monoclinic Pu$_{2}$(CN$_{2}$)$_{3}$ (space group C2/m) / r2SCAN / electron band mass: 4.10 m_0
tetragonal Na$_{5}$ICl$_{4}$ (space group I4/m) / r2SCAN+rVV10 / calculated smallest direct band-gap energy E$_{g}$,dir: 5.22 eV / calculated fundamental gap including spin–orbit effects: 5.00 eV
orthorhombic chromium arsenide (space group Pnma) / LDA / Cr spin moment: 0.35 μB / As spin moment: 0.01 μB [lab value: ordered moment = 1.7 μB (MnP type, for Cr, double-helical magnetic order)]
orthorhombic La$_{2}$Zn$_{2}$SiGe (space group C222$_{1}$) / MACE-MPA-0 (machine-learned potential) / bulk modulus B: 68 GPa
tetragonal CaRhZnGa$_{2}$ (space group I$\bar{4}$m2) / r2SCAN / unscreened Drude plasma energy: 5.48 eV / minimum unscreened plasma energy over polarizations: 4.78 eV / lowest volume plasmon energy E$_{p}$: 13.71 eV / plasmonic FOM (−Re ε/Im ε) at 633 nm: 0.66 / solar absorptance at zero transmittance: 33 % / luminous transmittance T$_{lum}$ for a 10 nm thin film: 42 %
Ca2AuIn8 (space group P4/mmm) / r2SCAN / Au 5d orbital occupancy per atom: 9.5 / band center ε_5d − E$_{F}$ of occupied Au states: -5.50 eV / In 5s orbital occupancy per atom: 1.3 / band center ε_5s − E$_{F}$ of occupied In states: -5.29 eV / In 5p orbital occupancy per atom: 2.1 / band center ε_5p − E$_{F}$ of occupied In states: -3.06 eV
CuAl2-type Ta$_{2}$Ni / r2SCAN / real part of the dielectric function at 633 nm: -2.1 / imaginary permittivity ε″ at 633 nm: 26
Tl2Mn(SO4)2·6H2O (space group P21/c) / r2SCAN+U+rVV10 / distance to the convex hull: 0.0 meV atom⁻¹ / ρ: 3.80 g cm⁻³ / formation energy with SOC: -1.304 eV atom⁻¹ [lab value: density = 3.685 g/cm³ (Tutton salt (schönite type), single crystal, 293 K)]
cubic Ca$_{4}$Ta$_{6}$O$_{19}$ (space group I23) / r2SCAN (remark: signs depend on the cell's orientation) / d14 coefficient for second-harmonic generation: -2.05 pm/V
trigonal Mg$_{6}$IrAg$_{2}$ (space group P$\bar{3}$m1), with the lattice vectors of Mg$_{6}$IrRh$_{2}$ / PBEsol / DOS within ~0.2 eV of E$_{F}$: 0.346 states/eV per atom
orthorhombic NaNi$_{2}$AlO$_{6}$ (space group Pmm2) / r2SCAN+U+rVV10 / calculated smallest direct band-gap energy E$_{g}$,dir: 1.94 eV
cubic Ba$_{2}$MnNbO$_{6}$ (space group Fm$\bar{3}$m), nonmagnetic calculation / r2SCAN / DOS within ~0.4 eV of E$_{F}$: 0.619 states/eV per atom / energy referenced to the solution from a ferromagnetic initial guess: 1973 meV per Mn atom